According to TM, orthorhombic InB₃Sb₂As₂ (space group Amm2, No. 38) (ε_biax = -1.5% in the (001) plane) (remark: doubtful: it relaxed to a cell whose proportions differ from the given one's by over 8%) has an electronic DOS in a window of about ±0.2 eV centered on the Fermi energy of 0.177 states/eV per atom, an elastic strain energy of 3.625 meV/atom and an average of the two in-plane principal stresses (tension taken as positive) of -2.208 GPa.
At the r2SCAN level, the (110) surface plane of tetragonal Sc₂ZrCo₃ (space group P4/mmm, No. 123) (t_film = 8.8 Å) shows an electronic DOS in a window of about ±0.2 eV centered on the Fermi energy of 0.599 states/eV per atom, a near-EF spin polarization of -3.33 % and a largest single-site spin moment (m_max) of 1.428 μB.
At the MS0 level, the (110) surface plane of tetragonal HfTiAuCu (space group P4mm, No. 99) (t_film = 11.6 Å) shows an electronic DOS in a window of about ±0.2 eV centered on the Fermi energy of 0.662 states/eV per atom.
At the PBEsol level, tetragonal Sc₃Ni₂Ag (space group P4/mmm, No. 123) (ε_biax = +1.2% in the (100) plane) shows an electronic DOS in a window of about ±0.2 eV centered on the Fermi energy of 0.742 states/eV per atom, an elastic strain energy of 1.736 meV/atom and an average of the two in-plane principal stresses (tension taken as positive) of 1.610 GPa.
At the r2SCAN+SOC level, SrPdMg (space group P-6m2) shows an electronic DOS in a window of about ±0.2 eV centered on the Fermi energy of 0.420 states/eV per atom and a mean magnitude of the group velocity on the Fermi surface of 6.756 10⁵ m/s.
According to HSE06, Hf5In2N3 (space group R-3m) has an electronic DOS in a window of about ±0.2 eV centered on the Fermi energy of 0.279 states/eV per atom.
According to SCAN, AuZn2Ag (space group P4/mmm) has an electronic DOS in a window of about ±0.2 eV centered on the Fermi energy of 0.229 states/eV per atom and a mean magnitude of the group velocity on the Fermi surface of 13.51 10⁵ m/s.
At the r2SCAN+SOC level, tetragonal LiMgLaPd₂ (space group I-4m2, No. 119) (uniaxial [100] strain of +1.6%) shows an electronic DOS in a window of about ±0.2 eV centered on the Fermi energy of 0.460 states/eV per atom, an elastic strain energy of 1.017 meV/atom and a uniaxial stress (tension positive) of 1.010 GPa.
At the BLYP+SOC level, rhombohedral LaPt₂Sn (space group R-3m, No. 166) (at the lattice parameters of LaPt₂Ga) shows an electronic DOS in a window of about ±0.2 eV centered on the Fermi energy of 0.572 states/eV per atom and a mean magnitude of the group velocity on the Fermi surface of 5.613 10⁵ m/s.
According to LDA, monoclinic CrRuBr₆ (space group C2/m, No. 12) has an electronic DOS in a window of about ±0.2 eV centered on the Fermi energy of 0.782 states/eV per atom, a near-EF spin polarization of -19.21 % and a largest single-site spin moment (m_max) of 3.300 μB.
At the LDA level, monoclinic NiCu₂Sn₄ (space group C2/m, No. 12) shows an electronic DOS in a window of about ±0.2 eV centered on the Fermi energy of 0.361 states/eV per atom.
At the r2SCAN level, Ti2V2C3 (space group R3m) shows an electronic DOS in a window of about ±0.2 eV centered on the Fermi energy of 0.419 states/eV per atom.
At the LDA level, cubic MgHf₃C (space group Pm-3m, No. 221) (at the lattice parameters of MgTi₃C) shows an electronic DOS in a window of about ±0.2 eV centered on the Fermi energy of 0.411 states/eV per atom.
According to r2SCAN, ZrTiCo2 (space group Fm-3m) (-2.4% biaxial strain in the (111) plane, other dimensions held) has an electronic DOS in a window of about ±0.2 eV centered on the Fermi energy of 0.600 states/eV per atom, a mean magnitude of the group velocity on the Fermi surface of 3.532 10⁵ m/s, a near-EF spin polarization of 56.66 %, a largest single-site spin moment (m_max) of 1.351 μB and an average of the two in-plane principal stresses (tension taken as positive) of -8.626 GPa.
According to PBEsol, tetragonal Fe₆GaGe (space group P4/mmm, No. 123) has an electronic DOS in a window of about ±0.2 eV centered on the Fermi energy of 0.521 states/eV per atom, a near-EF spin polarization of -58.86 %, a VRH shear modulus G of 85.16 GPa, a modulus of elasticity (Hill average) of 224.6 GPa, an elastic tensor component C11 of 263.8 GPa and an elastic tensor component C12 of 178.3 GPa.
According to HSE06, the (110) surface of Nb5Mo4Cu (space group P4/mmm) (9.1 Å film) has an electronic DOS in a window of about ±0.2 eV centered on the Fermi energy of 0.675 states/eV per atom.
At the LDA level, tetragonal Ni₃Ir₄ (space group I4/mmm, No. 139) shows an electronic DOS in a window of about ±0.2 eV centered on the Fermi energy of 1.434 states/eV per atom.
According to PBEsol, tetragonal ZrPd₈ (space group I4/mmm, No. 139) (under an applied pressure of 8 GPa) has an electronic DOS in a window of about ±0.2 eV centered on the Fermi energy of 0.905 states/eV per atom.
At the MS0 level, tetragonal Pt₃Ni₂Ag (space group P4/mmm, No. 123) shows an electronic DOS in a window of about ±0.2 eV centered on the Fermi energy of 0.650 states/eV per atom, a near-EF spin polarization of -43.45 % and a largest single-site spin moment (m_max) of 1.103 μB.
According to vdW-DF3-opt2, the (10-10) surface of YAgAl (space group P-62m) (6.2 Å film) (remark: doubtful) has an electronic DOS in a window of about ±0.2 eV centered on the Fermi energy of 0.880 states/eV per atom.
According to LDA, hexagonal LaPt₃Cu₂ (space group P6/mmm, No. 191) (at the lattice parameters of LaNi₃Cu₂) has an electronic DOS in a window of about ±0.2 eV centered on the Fermi energy of 0.482 states/eV per atom.
At the MS-B86bl level, Ni4GeSi (space group P4/mmm) shows an electronic DOS in a window of about ±0.2 eV centered on the Fermi energy of 0.357 states/eV per atom.
At the r2SCAN+rVV10 level, the (11-20) surface plane of rhombohedral NiAgCu₄Al₂ (space group R3m, No. 160) (t_film = 6.2 Å) shows an electronic DOS in a window of about ±0.2 eV centered on the Fermi energy of 0.394 states/eV per atom.
According to vdW-DF3-opt2, tetragonal ZrCu₅P (space group P4/mmm, No. 123) has an electronic DOS in a window of about ±0.2 eV centered on the Fermi energy of 0.666 states/eV per atom.